First-principles data

Q: What does r²SCAN+rVV10 give for trigonal Hf₄S₂Se₃Te₃ (space group #156)?
A: The conventional cell volume (12 atoms) is 318.6 Å³.

Task: estimate the PBE result for orthorhombic Al₈Au₂Fe₂Er (space group #63).
Answer: cell volume V (Z = 4) 837.7 Å³

Q: What does rVV10 give for rhombohedral C₅P₄ (space group #161)?
A: The unit cell volume (hexagonal axes, 54 atoms) is 1139 Å³.

Q: What does LDA give for cubic AlPtMnNb (space group #216)?
A: The unit cell volume is 226.2 Å³ and the number of formula units Z is 4.

Q: What does r2SCAN give for monoclinic RuSc₂GeSi (space group #12)?
A: The unit cell volume is 349.5 Å³ and the number of atoms in the cell is 20.

Task: estimate the HSEsol result for tetragonal NiCu₅Pt₂ (space group #139).
Answer: unit cell volume (Z = 2) 195.0 Å³

Task: estimate the SevenNet-l3i5 (machine-learned potential) result for GeTaCSn (space group P3m1) (remark: doubtful: it relaxed to a cell whose proportions differ from the given one's by over 8%).
Answer: unit cell volume (8 atoms) 151.0 Å³

Q: What does MACE-MPA-0 (machine-learned potential) give for trigonal silver aluminum diselenide (space group #156)?
A: The unit cell volume (4 atoms) is 88.06 Å³.

Task: estimate the r²SCAN+D3(BJ) result for monoclinic SnNbTe₄ (space group #12).
Answer: conventional cell volume (12 atoms) 359.8 Å³ and volume per atom 29.98 Å³

Task: estimate the r2SCAN result for monoclinic ZnBa₂O₃ (space group #15).
Answer: unit-cell volume (Z = 8) 835.7 Å³

Q: What does r2SCAN give for tetragonal ZnHgTe₂ (space group #122)?
A: The unit cell volume is 508.1 Å³, the number of atoms in the cell is 16 and the volume per atom is 31.76 Å³.

Q: What does r2SCAN give for orthorhombic Tm₂PbS₄ (space group #62)?
A: The cell volume is 667.0 Å³ and the number of formula units Z is 4.

Q: What does PBEsol give for monoclinic InPdPt (space group #12)?
A: The unit cell volume is 195.4 Å³, the number of formula units Z is 4 and the volume per atom is 16.29 Å³.

Q: What does AM05 give for ZrTaPt (space group P4/nmm)?
A: The unit cell volume is 111.2 Å³ and the number of atoms in the cell is 6.

Task: estimate the r²SCAN+rVV10 result for cubic thulium monoantimonide (space group #216).
Answer: unit cell volume 328.4 Å³ and number of atoms in the cell 8

Task: estimate the PBEsol result for orthorhombic Sc₄AsSe₃ (space group #65).
Answer: conventional cell volume 315.6 Å³ and number of formula units Z 2

Q: What does PBE give for rock-salt CaSe (space group Fm-3m)?
A: The unit-cell volume is 211.5 Å³, the number of formula units Z is 4 and the volume per atom is 26.44 Å³.

Task: estimate the MACE-MPA-0 (machine-learned potential) result for rhombohedral gallium(III) nitride (space group #160).
Answer: conventional cell volume (hexagonal axes) 350.3 Å³ and number of atoms in the cell 30

Task: estimate the PBEsol result for rhombohedral NbTiN₂ (space group #166).
Answer: conventional cell volume (hexagonal axes) 120.0 Å³ and number of formula units Z 3

Q: What does r2SCAN give for rhombohedral Mg₁₅Sc₂La₂ (space group #166)?
A: The unit cell volume (hexagonal axes, Z = 3) is 1436 Å³.

Q: What does r2SCAN give for tetragonal Au₄Pd₂Pm (space group #139)?
A: The cell volume is 262.2 Å³, the number of atoms in the cell is 14 and the volume per atom is 18.73 Å³.

Task: estimate the vdW-DF2 result for rhombohedral LaHCl₂ (space group #160).
Answer: unit cell volume (hexagonal axes, 12 atoms) 289.4 Å³

Task: estimate the optB88-vdW result for BaSrF4 (space group R-3m).
Answer: unit-cell volume (hexagonal axes, 18 atoms) 321.6 Å³ and volume per atom 17.87 Å³

Task: estimate the PBEsol result for orthorhombic Mg₆S₅Se (space group #21).
Answer: cell volume (Z = 2) 555.1 Å³ and volume per atom 23.13 Å³